Formula	Symmetry	Theory	Calculated minimum direct band gap [eV]
C2H7ClN4O5	P2_1/c, #14	HSE06+D3(BJ)	6.769